Simulation summary

formula	space group	system	theory	longest Bi bond length in the first coordination shell [Å]	relative volume change [%]
La<sub>3</sub>SbBiAs	C2/c	under 2 GPa	r2SCAN	3.314	-3.242